DFT results

formula, symmetry, theory, result
Cu2NiAu3Ag3In6, R3, r2SCAN, cell volume V (hexagonal axes) 873.7 Å³; number of formula units Z 3; volume per atom 19.42 Å³
IrPt2NiAl4, Cmmm, r2SCAN, cell volume V 216.0 Å³; number of atoms in the cell 16; volume per atom 13.50 Å³